{"compound": "LaxBi1−xScO3 (x = 0.5)/LaScO3 heterojunction grown on PbSnO3(001)", "method": "a dielectric-dependent hybrid+SOC", "valence-band offset (La0.5Bi0.5ScO3 minus LaScO3) [eV]": 0.741, "calculated band gap of La0.5Bi0.5ScO3 [eV]": 3.850, "calculated band gap of LaScO3 [eV]": 6.150}
{"compound": "β-(InxGa1−x)2O3 (x = 0.125)/β-Al0.5In0.25Ga1.25O3 heterojunction grown on β-Al0.5In0.25Ga1.25O3(010)", "method": "a dielectric-dependent hybrid+SOC", "remark": "this method failed a lab check: barrier for holes", "valence-band offset (β-In0.25Ga1.75O3 minus β-Al0.5In0.25Ga1.25O3) [eV]": -0.122}
{"compound": "BaxSr1−xTiO3 (x = 0.5)/KNbO3 heterojunction grown on Ba0.5Sr0.5TiO3(001)", "method": "a dielectric-dependent hybrid+SOC", "valence-band offset (Ba0.5Sr0.5TiO3 minus KNbO3) [eV]": 0.182, "calculated band gap of Ba0.5Sr0.5TiO3 [eV]": 3.29, "calculated band gap of KNbO3 [eV]": 2.94}
{"compound": "NaNbO3/BaTiO3 heterojunction grown on BaTiO3(001)", "method": "a dielectric-dependent hybrid+SOC", "valence-band offset (NaNbO3 minus BaTiO3) [eV]": -0.134, "calculated band gap of NaNbO3 [eV]": 3.14, "calculated band gap of BaTiO3 [eV]": 3.19}
{"compound": "AlAs1−xPx (x = 0.125)/InxAl1−xP (x = 0.4375) heterojunction grown on GaAs(001)", "method": "HSE06+SOC", "valence-band offset (AlAs0.875P0.125 minus In0.4375Al0.5625P) [eV]": 0.200, "calculated band gap of AlAs0.875P0.125 [eV]": 1.974, "calculated band gap of In0.4375Al0.5625P [eV]": 2.177}
{"compound": "SrSnO3/CaZrO3 heterojunction grown on PrScO3(001)", "method": "a dielectric-dependent hybrid+SOC", "valence-band offset (SrSnO3 minus CaZrO3) [eV]": -0.201, "calculated band gap of SrSnO3 [eV]": 4.331, "calculated band gap of CaZrO3 [eV]": 6.118}
{"compound": "SrZrxTi1−xO3 (x = 0.25)/KxNa1−xSbO3 (x = 0.5) heterojunction grown on K0.5Na0.5SbO3(001)", "method": "a dielectric-dependent hybrid+SOC", "valence-band offset (SrZr0.25Ti0.75O3 minus K0.5Na0.5SbO3) [eV]": 0.815, "calculated band gap of SrZr0.25Ti0.75O3 [eV]": 3.750, "calculated band gap of K0.5Na0.5SbO3 [eV]": 2.577}
{"compound": "KNbO3/CaTiO3 on LaAl0.75Lu0.25O3(001)", "method": "a dielectric-dependent hybrid+SOC", "valence-band offset (KNbO3 minus CaTiO3) [eV]": -0.007, "calculated band gap of KNbO3 [eV]": 2.993, "calculated band gap of CaTiO3 [eV]": 3.858}
{"compound": "In0.3125Al0.6875P0.5625Sb0.4375/In0.5Al0.4375Ga0.0625As heterojunction grown on InP(001)", "method": "HSE06+SOC", "valence-band offset (In0.3125Al0.6875P0.5625Sb0.4375 minus In0.5Al0.4375Ga0.0625As) [eV]": 0.237, "calculated band gap of In0.3125Al0.6875P0.5625Sb0.4375 [eV]": 1.467, "calculated band gap of In0.5Al0.4375Ga0.0625As [eV]": 1.303}
{"compound": "AgTaxNb1−xO3 (x = 0.5)/KNbO3 heterojunction grown on SrTiO3(001)", "method": "a dielectric-dependent hybrid+SOC", "valence-band offset (AgTa0.5Nb0.5O3 minus KNbO3) [eV]": 0.738, "calculated band gap of AgTa0.5Nb0.5O3 [eV]": 2.636, "calculated band gap of KNbO3 [eV]": 2.983}
{"compound": "KTaO3/BaxPb1−xTiO3 (x = 0.5) heterojunction grown on Ba0.5Pb0.5TiO3(001)", "method": "a dielectric-dependent hybrid+SOC", "valence-band offset (KTaO3 minus Ba0.5Pb0.5TiO3) [eV]": -1.057, "calculated band gap of KTaO3 [eV]": 3.795, "calculated band gap of Ba0.5Pb0.5TiO3 [eV]": 2.553}
{"compound": "InP/CdS heterojunction grown on InP(110)", "measured": "the interface of InP with CdS: valence band offset = 0.77 eV (in size, (100) face, crystalline CdS on InP(100), photoemission)", "method": "HSE06+SOC", "valence-band offset (InP minus CdS) [eV]": 0.909, "calculated band gap of InP [eV]": 1.384, "calculated band gap of CdS [eV]": 2.087}
{"compound": "InxAl1−xP (x = 0.5)/GaAs0.8125P0.125Sb0.0625 heterojunction grown on GaAs(110)", "method": "HSE06+SOC", "valence-band offset (In0.5Al0.5P minus GaAs0.8125P0.125Sb0.0625) [eV]": -0.809, "calculated band gap of In0.5Al0.5P [eV]": 2.168, "calculated band gap of GaAs0.8125P0.125Sb0.0625 [eV]": 1.259}
{"compound": "SrxPb1−xZrO3 (x = 0.5)/Sr0.5Pb0.5Zr0.5Ti0.5O3 heterojunction grown on BaSnO3(001)", "method": "a dielectric-dependent hybrid+SOC", "valence-band offset (Sr0.5Pb0.5ZrO3 minus Sr0.5Pb0.5Zr0.5Ti0.5O3) [eV]": -0.040, "calculated band gap of Sr0.5Pb0.5ZrO3 [eV]": 4.332, "calculated band gap of Sr0.5Pb0.5Zr0.5Ti0.5O3 [eV]": 3.319}
{"compound": "BaZrxTi1−xO3 (x = 0.25)/SrZrxHf1−xO3 (x = 0.75) heterojunction grown on BaZr0.25Ti0.75O3(001)", "method": "a dielectric-dependent hybrid+SOC", "valence-band offset (BaZr0.25Ti0.75O3 minus SrZr0.75Hf0.25O3) [eV]": 0.653, "calculated band gap of BaZr0.25Ti0.75O3 [eV]": 3.402, "calculated band gap of SrZr0.75Hf0.25O3 [eV]": 5.999}
{"compound": "BaTiO3/LaGaO3 heterojunction grown on SrTiO3(001)", "method": "a dielectric-dependent hybrid+SOC", "valence-band offset (BaTiO3 minus LaGaO3) [eV]": 0.325, "calculated band gap of BaTiO3 [eV]": 3.203, "calculated band gap of LaGaO3 [eV]": 5.777}
{"compound": "CaZrO3/SrHfO3 on CaZrO3(001)", "method": "a dielectric-dependent hybrid+SOC", "valence-band offset (CaZrO3 minus SrHfO3) [eV]": 0.047, "calculated band gap of CaZrO3 [eV]": 6.155, "calculated band gap of SrHfO3 [eV]": 6.328}
{"compound": "MgS/Al0.1875Ga0.8125As on GaAs(110)", "method": "HSE06+SOC", "valence-band offset (MgS minus Al0.1875Ga0.8125As) [eV]": -2.661, "calculated band gap of MgS [eV]": 4.532, "calculated band gap of Al0.1875Ga0.8125As [eV]": 1.534}
{"compound": "AlxGa1−xN (x = 0.6875)/InxGa1−xN (x = 0.125) heterojunction grown on GaN(0001)", "method": "HSE06+SOC", "remark": "this method failed a lab check: barrier for holes", "valence-band offset (Al0.6875Ga0.3125N minus In0.125Ga0.875N) [eV]": -0.531}
{"compound": "AlN/InxAl1−xN (x = 0.125) heterojunction grown on In0.03Ga0.97N(0001)", "method": "HSE06+SOC", "remark": "this method failed a lab check: barrier for holes", "valence-band offset (AlN minus In0.125Al0.875N) [eV]": 0.0547}
{"compound": "PbSnO3/SrxCa1−xSnO3 (x = 0.5) heterojunction grown on Sr0.5Ca0.5Zr0.25Sn0.75O3(001)", "method": "a dielectric-dependent hybrid+SOC", "valence-band offset (PbSnO3 minus Sr0.5Ca0.5SnO3) [eV]": 1.29, "calculated band gap of PbSnO3 [eV]": 3.07, "calculated band gap of Sr0.5Ca0.5SnO3 [eV]": 4.57}
{"compound": "AgTaxNb1−xO3 (x = 0.25)/SrxPb1−xTiO3 (x = 0.5) heterojunction grown on GdScO3(001)", "method": "a dielectric-dependent hybrid+SOC", "valence-band offset (AgTa0.25Nb0.75O3 minus Sr0.5Pb0.5TiO3) [eV]": -0.292, "calculated band gap of AgTa0.25Nb0.75O3 [eV]": 2.403, "calculated band gap of Sr0.5Pb0.5TiO3 [eV]": 2.601}
{"compound": "Cd0.4375Mg0.5625S/In0.1875Al0.6875Ga0.125P on Ge(110)", "method": "HSE06+SOC", "valence-band offset (Cd0.4375Mg0.5625S minus In0.1875Al0.6875Ga0.125P) [eV]": -1.357, "calculated band gap of Cd0.4375Mg0.5625S [eV]": 3.257, "calculated band gap of In0.1875Al0.6875Ga0.125P [eV]": 2.116}
{"compound": "SrxPb1−xZrO3 (x = 0.5)/BaxSr1−xZrO3 (x = 0.5) heterojunction grown on PbZrO3(001)", "method": "a dielectric-dependent hybrid+SOC", "valence-band offset (Sr0.5Pb0.5ZrO3 minus Ba0.5Sr0.5ZrO3) [eV]": 1.17, "calculated band gap of Sr0.5Pb0.5ZrO3 [eV]": 4.34, "calculated band gap of Ba0.5Sr0.5ZrO3 [eV]": 5.49}
{"compound": "MgS1−xSex (x = 0.1875)/Ge1−xSnx (x = 0.09375) heterojunction grown on Ge(110)", "method": "HSE06+SOC", "valence-band offset (MgS0.8125Se0.1875 minus Ge0.90625Sn0.09375) [eV]": -3.155, "calculated band gap of MgS0.8125Se0.1875 [eV]": 4.116, "calculated band gap of Ge0.90625Sn0.09375 [eV]": 0.364}
{"compound": "InP/ZnxMg1−xSe (x = 0.3125) heterojunction grown on InP(110)", "method": "HSE06+SOC", "valence-band offset (InP minus Zn0.3125Mg0.6875Se) [eV]": 1.06, "calculated band gap of InP [eV]": 1.38, "calculated band gap of Zn0.3125Mg0.6875Se [eV]": 2.97}